Calculated properties

Formula  Symmetry  Functional  Result
BaAlP2O8  P-3m1  r²SCAN  unit-cell volume (12 atoms) 162.2 Å³; volume per atom 13.52 Å³
VCr5Ga2  P-4m2  r²SCAN  cell volume V (8 atoms) 96.56 Å³
Sc3MgIn2  C2/m  r²SCAN  volume of the unit cell 536.6 Å³; number of formula units Z 4
Ca2IrSi2  P4/mbm  r²SCAN  unit-cell volume 193.7 Å³; number of formula units Z 2; volume per atom 19.37 Å³
Ba3Sr4Ag2  C2/m  r²SCAN  volume of the unit cell 906.7 Å³; number of formula units Z 2
NaCaAsO4  Pnma  PET-OMat-S (machine-learned potential)  cell volume (Z = 4) 416.3 Å³; volume per atom 14.87 Å³
Sr2YScAg2S2Se4  C2/m  GGA-PBEsol  unit-cell volume (Z = 2) 548.0 Å³
zinc-blende aluminum arsenide  -  r²SCAN  unit cell volume 183.5 Å³; number of atoms in the cell 8; volume per atom 22.94 Å³